DFT results

| compound | symmetry | method | result |
|---|---|---|---|
| ZrSi2O6 | C222 | DFT (LDA) | volume of the unit cell (18 atoms) 299.8 Å³; volume per atom 16.65 Å³ |
| SnLiRbCl6 | P312, #149 | DFT-PBEsol | unit cell volume 265.8 Å³; number of formula units Z 1 |
| AlGa3N4 | R3m, #160 | DFT-PBEsol | unit cell volume (hexagonal axes) 267.7 Å³; number of formula units Z 3 |
| Sc4In3N7 | I4/mmm | DFT-PBEsol | unit cell volume (Z = 2) 330.7 Å³ |